Computed values

| formula | space group | system | theory | result |
|---|---|---|---|---|
| KPH2 | Imm2, #44 | - | LDA | electron effective mass m* 0.32 m₀ |
| RbLiOs2O8 | C2/m, #12 | - | r²SCAN | unsigned on-site spin magnetic moment (Os, w/ SOC) 0.28 Bohr magnetons |
| PaP2O6F2 | P-3m1, #164 | - | r²SCAN+rVV10 | formation enthalpy -3.0 eV/atom |
| FeCoSn4 | I422, #97 | - | r²SCAN | site-projected magnetic moment of Sn 0.00 Bohr magnetons |
| Nb3TeBr3Cl4 | P3m1, #156 | - | r²SCAN+rVV10 | exfoliation energy 12.7 meV Å⁻²; E_exf per atom 50 meV per atom; interlayer binding energy for an energetically more favourable stacking 13.1 meV Å⁻²; vacuum potential jump across the isolated layer 0.10 eV |
| La3NiO | Pm-3m, #221 | - | MACE-MPA-0 (machine-learned potential) | average volume per atom 24 Å^3/atom |
| TaNiPtZn | F-43m | - | r²SCAN | n(Zn 3d) per atom summed over filled states 10; DOS-weighted average of E − EF over occupied Zn 3d states -7.63 eV |
| Zr2O(AsO4)2 | C2/m, #12 | at 600 kelvin | r²SCAN | median velocity of phonons carrying heat along the worst-conducting direction 1.9 km s⁻¹; median τph (heat carriers, lowest-κ direction) 3.0 ps |
| Na5BaHg2 | Immm, #71 | - | r²SCAN | magnetization M 0.0 μB per atom |
| Na2In2IrO6 | C2/m | 193Ir Mössbauer spectrum | r²SCAN | Ir isomer shift δ (vs. Ir metal) -0.94 mm/s |
| Ca6Sn2Ge | P-62m, #189 | at 600 kelvin | r²SCAN | upper cut-off frequency enclosing 50% of the integrated spectral thermal conductivity κ(ω) 43 cm⁻¹; upper cut-off frequency enclosing 90% of the integrated spectral thermal conductivity κ(ω) 120 cm⁻¹ |
| V7Ge | I4/mmm | (100) surface, 8.4 Å film | r²SCAN | surface energy σ 2.5 J/m2 |